First-principles data

Q: What does DFT-r2SCAN give for LaIrZnGe2 [#119]?
A: The lanthanum 5d density of states at the Fermi energy per eV per lanthanum atom is 0.62, the lanthanum 4f density of states at the Fermi energy per eV per lanthanum atom is 0.073, the iridium 5d density of states at the Fermi energy per eV per iridium atom is 0.88, the zinc 3d density of states at the Fermi energy per eV per zinc atom is 0.021, the germanium 4s density of states at the Fermi energy per eV per germanium atom is 0.031 and the germanium 4p density of states at the Fermi energy per eV per germanium atom is 0.28.

Q: What does DFT-r2SCAN give for AgTi4Se8 [#166]?
A: The silver 4d density of states at the Fermi energy per eV per silver atom is 0.024, the titanium 3d density of states at the Fermi energy per eV per titanium atom is 0.97 and the selenium 4p density of states at the Fermi energy per eV per selenium atom is 0.081.